DFT results

ZrIrSn (P$\bar{6}$2c); r2SCANh; volume of the conventional unit cell (18 atoms): 343.3 Å³
WP$_4$ (C2/c); PBEsol; volume of the conventional unit cell: 319.8 Å³; number of atoms in the cell: 20; volume per atom: 15.99 Å³